Simulation summary

With a dielectric-dependent hybrid+SOC, we obtain for Ca$_{0.5}$Pb$_{0.5}$SnO$_3$/CaHf$_{0.75}$Sn$_{0.25}$O$_3$ grown on CaHf$_{0.75}$Sn$_{0.25}$O$_3$(001) (remark: this method failed a lab check: barrier for electrons) a conduction band lineup (second layer measured from the first layer) of 2.022 eV. Calculations on In$_{0.5625}$Ga$_{0.4375}$As$_{0.0625}$P$_{0.9375}$/Al$_{0.875}$Ga$_{0.125}$As grown on Al$_{0.875}$Ga$_{0.125}$As(001) with HSE06+SOC yield a conduction band lineup (second layer measured from the first layer) of 0.147 eV, a valence band lineup (first layer measured from the second layer) of 0.0777 eV, a calculated band gap E$_g$ of the first layer of 1.76 eV and a calculated band gap E$_g$ of the second layer of 1.98 eV.